Calculated properties

Holes in Li2La2Ti3O10 (I4/mmm) was studied in HSE06 + SOC, where its thermopower at 900 K for a doping level of 1e+18 cm⁻³ equals 857 μV/K, its thermopower at 900 K for a doping level of 1e+19 cm⁻³ equals 658 μV/K, its thermopower at 900 K for a doping level of 1e+20 cm⁻³ equals 460 μV/K and its thermopower at 900 K for a doping level of 1e+21 cm⁻³ equals 262 μV/K.
Within r2SCAN + SOC, electrons in the conduction band of double perovskite WCa3O6 is found to have a thermopower at 900 K for a doping level of 1e+18 cm⁻³ of -763 μV/K, a thermopower at 900 K for a doping level of 1e+19 cm⁻³ of -564 μV/K, a thermopower at 900 K for a doping level of 1e+20 cm⁻³ of -368 μV/K and a thermopower at 900 K for a doping level of 1e+21 cm⁻³ of -184 μV/K.